First-principles data

According to r²SCAN, FeZn2Zr6 in P-62m has a volume dependence of the magnetic moment, ∂ln m/∂ln V of 6.80 and a bulk modulus −V(∂P/∂V) of 95.8 GPa.
At the the study of a defect in HSE06 (with r2SCAN+rVV10's lattice and size correction) level, a barium-for-potassium substitution in Br4KTm in C2/c (remark: 4f levels left out) shows a HSE06 acceptor ionisation energy of the defect, measured from the top of the valence band of 5.10 eV, a deepest defect transition level measured from the nearer of the VBM and CBM (HSE06) of 0.70 eV and a HSE06 dopant donor ionization energy E_C − E_D of 0.70 eV.
At the r2SCAN+rVV10 level, TlLaCdSe3 in Cmcm shows a number of electrons in occupied 4d states per Cd atom of 10, a band center ε_4d − E_VBM of occupied Cd states of -8.19 eV, a number of electrons in occupied 4p states per Se atom of 4.7 and a band center ε_4p − E_VBM of occupied Se states of -1.65 eV.
At the SOGGA11-X level, AlCsSi in P-6m2 shows a calculated energy gap of 1.92 eV.
According to r²SCAN, Ga2Ti in Cmmm has a first-neighbor distance r(Ga–Ga) of 2.61 Å and a NN Ti–Ga separation of 2.67 Å.
According to r²SCAN, perovskite-type BEuRh3 has a cohesive energy per atom of 5.47 eV/atom and a density of 10.44 g/cm3.
At the r²SCAN level, Bi4Pd15Rh in P4/mmm shows a first-neighbor distance r(Pd–Pd) of 2.75 Å, a NN Rh–Pd separation of 2.75 Å and a NN Pd–Bi separation of 2.82 Å.
At the SevenNet-l3i5 (machine-learned potential) level, Cu5AuSn2 in Amm2 (-2.25% biaxial strain in the (001) plane) shows an atomic volume of 15.5 Å3/atom.
At the GGA-PBEsol level, KPS2 in P-3m1 shows a formation enthalpy of -0.45 eV/atom.
According to r²SCAN, Ga2Sb2Sc5 in Cmce has a plasma frequency of 1.21 eV, a root-mean-square Fermi velocity of 1.78 ×10⁵ m/s, a bulk resistivity × electron mean free path of 65.9 ×10⁻¹⁶ Ω m², a smallest principal plasma frequency of 0.82 eV, a maximum plasma frequency of 1.44 eV and a ρ_0λ along the best axis of 46.3 ×10⁻¹⁶ Ω m².
At the r²SCAN level, BaLaMg17 in R3m shows a formation enthalpy of -0.08 eV/atom.
At the r2SCAN+SOC level, HfSiTi in P4/nmm (+0.8% strain applied along the [110] axis) shows a DOS within ~0.2 eV of E_F of 0.791 states/eV per atom, a strain energy E_s of 0.707 meV per atom and a uniaxial stress (+ tensile, − compressive) of 1.706 GPa.
At the HSE level, RbCaAlTe3 in Cmcm shows a calculated E_g (direct) of 1.97 eV, a calculated band gap in the presence of spin-orbit coupling of 1.81 eV and a calculated lowest direct energy gap with spin–orbit effects of 1.81 eV.
At the r2SCAN+rVV10 level, monoclinic potassium hexachlorostannate shows an E above hull of 0.0 meV per atom, a cohesive energy per atom of 3.26 eV/atom, a density of 2.79 g/cm3 and an E_form (SOC) of -1.793 eV/atom. Experimentally, K2SnCl6 (Fm-3m) has a formation enthalpy of -1518 kJ/mol, or -1.748 eV/atom (single crystal, 298 K). Experimentally, K2SnCl6 (cubic, Fm-3m) has a density of 2.71 g/cm³.
According to r2SCAN+rVV10, Cl8MgPb2Sn in P2/m has a NN Mg–Cl separation of 2.52 Å, a NN Sn–Cl separation of 2.80 Å and a NN Pb–Cl separation of 2.86 Å.
At the r2SCAN with HSE06 band edges level, interstitial N in SrSi7N10 in Pc (in the growth that favours it most) shows a formation energy in the -3 charge state with the Fermi level at the valence band maximum of 14.13 eV.